Computed values

ZrPS (space group #129) was studied in DFT (r2SCAN), where its conventional cell volume (Z = 2) equals 102.1 Å³.

Sr$_4$HfTiNb$_2$O$_{12}$ (space group #139) was studied in DFT (PBEsol), where its cell volume V equals 514.8 Å³ and its number of formula units Z equals 2.

Within r²SCAN+U, FeCr(BO3)2 (space group R-3) is found to have a cell volume V (hexagonal axes, Z = 3) of 264.9 Å³.

MnPd$_5$ (space group #191) was studied in DFT (r2SCAN), where its unit cell volume (Z = 1) equals 101.6 Å³.

Within r²SCAN+D3(BJ), NbMoWReS$_8$ (space group #25) is found to have a unit cell volume of 215.3 Å³ and a number of atoms in the cell of 12.

SiGe (space group Pnma) was studied in Tersoff (force field), where its unit cell volume (8 atoms) equals 170.2 Å³ and its volume per atom equals 21.27 Å³.

V5Rh6Ni (space group Immm) was studied in DFT (PBEsol), where its volume of the unit cell (24 atoms) equals 311.0 Å³.

Mg2Hg2Se3S (space group Pm) was studied in hybrid DFT (HSE06), where its unit cell volume (8 atoms) equals 215.5 Å³.

antiperovskite Ba$_3$SnO was studied in DFT (PBEsol), where its unit-cell volume (Z = 1) equals 156.4 Å³.

Within DFT (r2SCAN), ScIrRhSi2 (space group I-4m2) is found to have a unit cell volume of 155.0 Å³ and a number of atoms in the cell of 10.

AcScTeO6 (space group P312) was studied in hybrid DFT (HSE06), where its unit-cell volume equals 132.0 Å³, its number of formula units Z equals 1 and its volume per atom equals 14.67 Å³.

Within rev-vdW-DF2, WMoO$_6$ (space group #74) is found to have a unit cell volume of 451.7 Å³, a number of formula units Z of 4 and a volume per atom of 14.12 Å³.

Nb$_2$IrCu (space group #123) was studied in DFT (PBEsol), where its unit-cell volume equals 60.61 Å³ and its number of formula units Z equals 1.

Within PBE+U, VCr$_2$O$_3$F$_3$ (space group #31) is found to have a unit cell volume (Z = 2) of 204.1 Å³.

Within SevenNet-0 (machine-learned potential), AuNiSb$_2$ (space group #164) is found to have a cell volume V of 84.07 Å³ and a number of formula units Z of 1.

Within MACE-MPA-0 (machine-learned potential), TiAg$_2$Au (space group #139) is found to have a conventional cell volume (8 atoms) of 137.9 Å³ and a volume per atom of 17.24 Å³.

MnGeTe$_3$ (space group #12) was studied in DFT (r2SCAN), where its unit cell volume (20 atoms) equals 604.8 Å³.

Ac10N9H (space group P4/m) was studied in r²SCAN+rVV10, where its unit cell volume equals 415.8 Å³ and its number of formula units Z equals 1.

CsOH (space group #36) was studied in revPBE+D3, where its unit cell volume equals 236.3 Å³ and its number of atoms in the cell equals 12.

Mn$_4$Co$_3$ (space group #139) was studied in DFT (r2SCAN), where its unit cell volume equals 166.6 Å³, its number of atoms in the cell equals 14 and its volume per atom equals 11.90 Å³.

Pb$_4$Se$_2$STe (space group #8) was studied in GFN1-xTB (tight binding), where its volume of the conventional unit cell equals 418.5 Å³, its number of formula units Z equals 2 and its volume per atom equals 26.16 Å³.

ferroelectric NaNO$_2$ was studied in r²SCAN, at 300 K with vibrations, where its volume of the unit cell equals 108.2 Å³, its number of formula units Z equals 2 and its volume per atom equals 13.53 Å³.

Within PET-OMat-S (machine-learned potential), CuMnSb (space group I-4m2) is found to have a conventional cell volume of 113.8 Å³ and a number of formula units Z of 2.

α-Ta was studied in DFT (r2SCAN), where its cell volume equals 36.10 Å³ and its number of atoms in the cell equals 2.